Compound, Space group, Case, Method, Remark, Result
zinc-blende GaSb, -, vacancy–Te complex (VSb–TeSb), HSE06, Te_Sb–v_Sb(0) can rearrange into a lower defect; the host may rearrange around Te_Sb–v_Sb(0); Te_Sb–v_Sb can rearrange into a lower defect; v_Sb(-1) can rearrange into a lower defect; v_Sb can rearrange into a lower defect, E_bind for Te_Sb^+1 + V_Sb^-1 → (Te_Sb–V_Sb)^0 (isolated defects minus complex) 0.69 eV
Sb(SeO3)F3, P-3, -, vdW-DF-cx, -, sliding barrier ΔE_slide 0.57 meV/Å²; sliding energy barrier (higher value if there are two interlayer gaps) 3.65 meV/Å²
B2 CoGa, Pm-3m, -, LAK, -, D(E) averaged from about 0.2 eV below to about 0.2 eV above E_F 0.585 states/eV per atom; mean Fermi velocity ⟨v_F⟩ 2.430 10⁵ m/s
HfGeTe4 (010) [Cmc2_1]/FeS2 (100) [Pa-3], -, -, r2SCAN+rVV10 with HSE06 band edges, -, valence band offset (film relative to the substrate) 1.41 eV; conduction band offset (film relative to the substrate) -0.174 eV
TiAsSe4, C2/m, -, r2SCAN+rVV10, -, nearest-neighbour Ti–Se distance 2.55 Å; nearest-neighbour As–Se distance 2.60 Å
PbSnTe2, R3m, conduction electrons, HSE06+SOC, -, maximum S²σ/τ at 600 K 37 ×10¹⁰ W/(m K² s); maximum S²σ/τ at 900 K 64 ×10¹⁰ W/(m K² s)
Ca5NpN5, C2/m, 237Np Mössbauer spectrum, r²SCAN, -, Np IS vs. NpAl2 -47 mm/s
As2Te2Se, R-3m, conduction electrons, HSE06+SOC, -, S at carrier concentration 1e+18 cm⁻³ and T = 300 K -248 μV/K; S at carrier concentration 1e+19 cm⁻³ and T = 300 K -120 μV/K; S at carrier concentration 1e+20 cm⁻³ and T = 300 K -76 μV/K; S at carrier concentration 1e+21 cm⁻³ and T = 300 K -51 μV/K
CdBiS2I, C2/m, -, HSE06, -, lowest Γ-point phonon frequency excluding acoustic modes (imaginary reported as negative) 22.20 cm⁻¹
Zr2TaZn6, P6/mmm, -, r²SCAN, -, ΔH_f -0.22 eV atom⁻¹
AcIBrF, R3m, -, r2SCAN+rVV10, -, principal EFG component V_zz at the Ac site 28.7 ×10²¹ V/m²; asymmetry parameter of the electric field gradient at Ac 0.00; principal EFG component V_zz at the I site 6.26 ×10²¹ V/m²; asymmetry parameter of the electric field gradient at I 0.00; absolute value of eQV_zz/h at the iodine nucleus 104 MHz; maximum iodine nuclear quadrupole resonance (NQR) frequency 31.2 MHz
Pd(AsF6)Cl, P1, -, r2SCAN+rVV10, -, energy above hull (E_hull) 91 meV/atom; crystal binding energy relative to isolated atoms 3.38 eV atom⁻¹; ρ 4.38 g/cc